Computed values

According to r2SCAN, Zr2NbCN2 [P-3m1] has a density of 7.334 g/cm3, an average nearest-neighbour interatomic distance of 2.272 Å, a length of lattice vector a of 3.237 Å, a lattice parameter c of 7.871 Å and a mean Nb-site bond distance (CN = 6) of 2.239 Å.